crystal  space group  method  result
YInIr2O7  Imma  DFT-r2SCAN  volume per atom 11.6 Å³ per atom
V2Rh  #12  DFT-r2SCAN  enthalpy of formation -0.30 eV per atom